crystal, space group, system, method, remark, Seebeck coefficient α for a doping density of 1e+18/cm³ at 900 K [μV/K], Seebeck coefficient α for a doping density of 1e+19/cm³ at 900 K [μV/K], Seebeck coefficient α for a doping density of 1e+20/cm³ at 900 K [μV/K], Seebeck coefficient α for a doping density of 1e+21/cm³ at 900 K [μV/K]
AgAlGeTe₄, "I4̄, No. 82", free holes, r²SCAN + SOC, "The undoped crystal's own electrons and holes change the coefficient by 10 μV/K or more up to 10¹⁸ per cm³ at 600 K and up to 10¹⁹ at 900 K, and the second set's often at heavier doping and lower temperature too. Those values hang on the gap, and on giving electrons and holes the same relaxation time. r2SCAN usually makes a gap too narrow. HSE06 gives these bands a gap of 0.88 eV", 56, 365, 256, 122
Sc₂(CO₃)₃, "I2₁3, No. 199", free holes, HSE06 + SOC, "The holes are so heavy that they may hop rather than move in bands, which the calculation assumes", 899, 700, 502, 303
K₂CuCl₃, "Pnma, No. 62", free holes, HSE06 + SOC, -, 846, 648, 450, 253
C₁₄H₈Li₂O₄, "P2₁/c, No. 14", free holes, r²SCAN + SOC, "The holes are so heavy that they may hop rather than move in bands, which the calculation assumes", 774, 576, 377, 176